Calculated properties

## W2NiBa4LiO12 [C2/m]
r2SCAN+U results
remark: the magnetic order is undecided
net moment per formula unit: 0.00 μB

## scandium tin boride (Sc3SnB) [Pm-3m]
DFT (r2SCAN) results
total spin moment: 0.00 μB/formula unit

## intermetallic TaMn [R-3m]
DFT (r2SCAN) results
magnetic moment per formula unit: 0.3 μB

## C15 Cr2Nb
r2SCAN+D3 results
total magnetic moment: 0.00 μB/formula unit

## potassium tantalate [Pm-3m]
hybrid DFT (HSE06) results
total spin moment: 0.00 μB/formula unit

## intermetallic NaCr4Bi12 [Immm]
DFT (PBE) results
magnetic moment per formula unit: 0.00 μB

## lithium titanium nitride (LiTiN3) [R-3m]
r2SCAN+D4 results
magnetic moment: 0.00 μB/formula unit

## intermetallic MgIrAl2 [Fm-3m]
r2SCAN+rVV10 results
magnetic moment: 0.00 μB/formula unit

## As3Te2 [R-3m]
r2SCAN+rVV10 results
total spin moment: 0.00 μB per formula unit

## potassium cobalt fluoride (K3Co2F7) [C2]
r2SCAN+U results
total spin moment per formula unit: 0.00 μB

## Li3Cr3FeO8 [P-1]
PBE+U results
remark: another spin order may be lower
total spin moment per formula unit: 3.0 μB

## magnesium rhenium nitride (Mg2ReN3) [C2/m]
DFT (r2SCAN) results
remark: the magnetic order is undecided
net magnetic moment: 0.00 μB per formula unit

## Ti4Os3 [R-3]
DFT (r2SCAN) results
total magnetic moment per formula unit: 0.00 μB

## BeCO3·H2O [Pc]
hybrid DFT (HSE06) results
magnetic moment: 0.00 μB/formula unit

## plutonium monosulfide [Pm-3m]
DFT (PBEsol) results
remark: another spin order may be lower
net moment per formula unit: 5.84 μB

## K2HgTiO4 [Amm2]
DFT (r2SCAN) results
magnetic moment: 0.00 μB/formula unit

## hafnium vanadium oxide (HfVO4) [Cmmm]
DFT (r2SCAN) results
total spin moment: 0.00 μB per formula unit

## intermetallic ThPt2 [I4/mmm]
r2SCAN+rVV10 results
net moment: 0.00 μB/formula unit

## silver cobalt fluoride (Ag2Co3F8) [R-3m]
DFT (PBEsol) results
remark: another spin order may be lower
magnetic moment per formula unit: 9.00 μB

## VPt3 [P63/mmc]
DFT (PBE) results
total spin moment per formula unit: 0.00 μB

## TiCaSeO6 [P-31m]
vdW-DF results
remark: doubtful: a missing or small moment may come from starting with too little spin, or none
magnetic moment: 0.00 μB per formula unit

## Fe2MnGa [Fm-3m]
r2SCAN+D3 results
remark: in its own antiferromagnetic order
total magnetic moment per formula unit: 0.00 μB

## barium titanium manganese selenide (Ba2TiMnSe6) [P-3m1]
DFT (r2SCAN) results
remark: not the ground state
total spin moment: 2.86 μB/formula unit

## uranium aluminum carbide (UAl3C3) [P6_3/mmc]
r2SCAN+rVV10 results
remark: the magnetic order is undecided
total magnetic moment: 2.5 μB per formula unit

## garnet-type Cr2Li3Na3F12
r2SCAN+U results
remark: the magnetic order is undecided
total spin moment: 6.0 μB per formula unit

## lithium uranium oxide (Li3UO4) [I4/mmm]
TASK results
remark: other calculations of this phase find no net moment
total spin moment: 1.00 μB/formula unit

## thallium indium tantalum sulfide (Tl2InTaS5) [P2_1]
DFT (r2SCAN) results
magnetic moment: 0.00 μB per formula unit

## intermetallic CeRhIn5 [P4/mmm]
LAK results
remark: in its own antiferromagnetic order
magnetic moment: 0.00 μB/formula unit

## FeO [C2/m]
DFT (r2SCAN) results
magnetic moment: 0.00 μB/formula unit

## SrMo2O4 [I41/amd]
DFT (r2SCAN) results
net magnetic moment: 0.00 μB per formula unit

## MnFePtNi5 [Amm2]
r2SCAN+rVV10 results
remark: another spin order may be lower
magnetic moment: 10.88 μB/formula unit

## intermetallic LuTbMn4 [F-43m]
DFT (PBE) results
remark: doubtful; another spin order may be lower
magnetic moment: 9.27 μB/formula unit